DFT results

Ag2 Ga1 Ge1 In1 O6 [C2]
functional: DFT-r2SCAN
unit cell volume: 300.0 Å³
number of formula units Z: 2
volume per atom: 13.64 Å³

Ga1 Ni2 Si3 [Pn-3m]
functional: DFT-r2SCAN
conventional cell volume: 159.7 Å³
number of formula units Z: 2

As1 Ge1 Hg1 N1 [P3m1]
functional: DFT-PBE
cell volume V: 82.72 Å³
number of atoms in the cell: 4

rock salt MgSe [Fm-3m]
functional: DFT-PBEsol
conventional cell volume: 161.8 Å³
number of atoms in the cell: 8
volume per atom: 20.23 Å³

Rb1 S2 V1 [C2/c]
functional: r2SCAN+rVV10
unit cell volume: 871.4 Å³
number of atoms in the cell: 32
volume per atom: 27.23 Å³

In1 N1 Nd3 [Pm-3m]
functional: LDA+U
unit cell volume (5 atoms): 117.5 Å³
volume per atom: 23.50 Å³

RbFeTe2 [C2/c]
functional: GAM
unit-cell volume (16 atoms): 623.9 Å³

zinc blende SiGe [F-43m]
functional: DFT-r2SCAN
cell volume V: 170.5 Å³
number of formula units Z: 4